Simulation summary

Q: What does r2SCAN+U give for monoclinic Fe₆OF₁₁ (Cm)?
A: The net magnetization is 0.1 μB/atom.

Q: What does DFT-r2SCAN give for the (011) surface of Ag2PdO2 (Immm) (ending in Ag over O)?
A: The surface energy γ is 0.6 J/m2.

Task: estimate the DFT-r2SCAN result for monoclinic Pd₃CuAs (P2₁/m).
Answer: optical absorption per unit volume of a small spherical particle in water between 400 and 700 nm 18 μm²/μm³ and optical absorption per unit volume of a small spherical particle in water between 700 and 1350 nm 4.6 μm²/μm³

Q: What does DFT-r2SCAN give for rhombohedral Zr₃TaFe₈ (R3m)?
A: The shortest Fe–Fe bond length is 2.46 Å, the nearest-neighbour Zr–Fe distance is 2.87 Å and the nearest-neighbour Ta–Fe distance is 2.89 Å.

Task: estimate the DFT-r2SCAN result for tetragonal Ti₅Mo (P4/mmm).
Answer: average Ti Bader charge 0.31 e and average Mo Bader charge -1.54 e

Q: What does r2SCAN+rVV10 give for orthorhombic BaYCuTe₃ (Cmcm) (at 600 K)?
A: The median group speed of heat-carrying modes in the direction of poorest heat conduction is 1.6 km/s and the median lifetime of the phonons responsible for heat conduction along the hardest heat-flow direction is 10 ps.

Q: What does r2SCAN+rVV10 give for Fm-3m NbC(100) on P42/mnm MoO2(001)?
A: The work of interfacial separation is 1.59 J/m2, the shortest interatomic distance across the interface is 1.97 Å and the Φ(film) − Φ(substrate) is -0.813 eV.

Task: estimate the DFT-r2SCAN result for LaMg5Ag2 (Immm).
Answer: nearest-neighbour Mg–Ag distance 2.75 Å and nearest-neighbour La–Ag distance 3.34 Å